Calculated properties

r2SCAN, harmonic, at constant volume gives Heusler Co2FeGe (Fm-3m) a harmonic heat capacity at 298 K by r2SCAN of 91.2 J/(mol K). r²SCAN predicts that orthorhombic TlAgCd2F8 (Pmmm) has an energy above hull of 30 meV/atom, a cohesive energy of 3.27 eV/atom, a states at Fermi level of 0.11 per eV per atom, an unenhanced Sommerfeld coefficient of 3.1 mJ/(mol K²), a density of 7.00 g/cm³ and a formation energy with spin-orbit coupling of -2.076 eV/atom. PBEsol+DMFT predicts that tetragonal TiVAs (P4/nmm) has an electronic heat capacity coefficient γ of 7.383 mJ/(mol K²). r²SCAN predicts that monoclinic Pd6PtAg2 (C2/m) has an energy above hull of 20 meV/atom, a cohesive energy of 4.03 eV/atom, a states at Fermi level of 1.10 per eV per atom, an unenhanced Sommerfeld coefficient of 23.40 mJ/(mol K²), a density of 12.54 g/cm³ and a formation energy with spin-orbit coupling of -0.031 eV/atom. r2SCAN+rVV10 predicts that 1T-TaSe2 (P-3m1) has an isochoric heat capacity (50 K) of 23.1 J/(mol K), an isochoric heat capacity (100 K) of 49.5 J/(mol K), an isochoric heat capacity (200 K) of 66.6 J/(mol K) and an isochoric heat capacity (298 K) of 71.1 J/(mol K). r²SCAN gives hexagonal Sc3RhIn3Si2 (P-62m) an energy above hull of 114 meV/atom, a cohesive energy of 4.44 eV/atom, a states at Fermi level of 0.30 per eV per atom, an unenhanced Sommerfeld coefficient of 6.48 mJ/(mol K²) and a density of 6.09 g/cm³. r²SCAN predicts that orthorhombic SrPdPuSe3 (Cmcm) has a cohesive energy of 4.42 eV/atom, a states at Fermi level of 0.29 per eV per atom, an unenhanced Sommerfeld coefficient of 4.14 mJ/(mol K²), a density of 7.50 g/cm³ and a formation energy with spin-orbit coupling of -1.636 eV/atom. r²SCAN gives orthorhombic Zr3AlN (Cmcm) a volume at 300 K of 17.63 Å³/atom, a density at 300 K of 5.93 g/cm³, a static bulk modulus of 144 GPa, a bulk modulus at 0 K of 142 GPa, a bulk modulus at 300 K of 140 GPa and a heat capacity at constant pressure at 300 K of 111.5 J/(mol K). r2SCAN+rVV10, harmonic, at constant volume predicts that orthorhombic Y3Ni4Zn2 (Amm2) has a harmonic heat capacity at 298 K by r2SCAN of 216.0 J/(mol K). r2SCAN+rVV10 gives Ca3Y2ScTe6 (C2/m) an energy above hull of 44 meV/atom, a cohesive energy of 4.55 eV/atom, a states at Fermi level of 0.46 per eV per atom, an unenhanced Sommerfeld coefficient of 13.0 mJ/(mol K²), a density of 5.21 g/cm³ and a formation energy with spin-orbit coupling of -1.663 eV/atom. PBEsol+DMFT gives tetragonal Co2PtNi (P4/mmm) an electronic heat capacity coefficient γ of 100.64 mJ/(mol K²). r²SCAN gives trigonal Ba6Ru3O14 (P3) an isochoric heat capacity (50 K) of 147 J/(mol K), an isochoric heat capacity (100 K) of 283 J/(mol K), an isochoric heat capacity (200 K) of 419 J/(mol K), an isochoric heat capacity (298 K) of 483 J/(mol K), an isochoric heat capacity (600 K) of 545 J/(mol K) and an isochoric heat capacity (1000 K) of 564 J/(mol K). r²SCAN gives CoInSn (F-43m) an energy above hull of 82 meV/atom, a cohesive energy of 3.39 eV/atom, a states at Fermi level of 0.66 per eV per atom, an unenhanced Sommerfeld coefficient of 4.68 mJ/(mol K²), a density of 8.33 g/cm³ and a formation energy with spin-orbit coupling of 0.075 eV/atom. r²SCAN gives tetragonal Ti2Ni2Ag (P4/mbm) an energy above hull of 40 meV/atom, a cohesive energy of 4.59 eV/atom, a states at Fermi level of 0.83 per eV per atom, an unenhanced Sommerfeld coefficient of 9.80 mJ/(mol K²) and a density of 7.56 g/cm³. r²SCAN gives hexagonal Mg4Ir2GaSi (P-6m2) an energy above hull of 17 meV/atom, a cohesive energy of 4.13 eV/atom, a states at Fermi level of 0.49 per eV per atom, an unenhanced Sommerfeld coefficient of 9.28 mJ/(mol K²), a density of 7.06 g/cm³ and a formation energy with spin-orbit coupling of -0.550 eV/atom. PBEsol+DMFT gives hexagonal titanium carbide (TiC) (P63/mmc) (at 6 GPa) an electronic heat capacity coefficient γ of 1.352 mJ/(mol K²). In the lab, TiC (B1 (NaCl type), Fm-3m) at ambient pressure shows a Sommerfeld coefficient of 0.51 mJ/(mol K²).